Cd7SeTe6 (R3m, no. 160) was studied in DFT (PBEsol), where its bulk modulus B0 equals 42 GPa.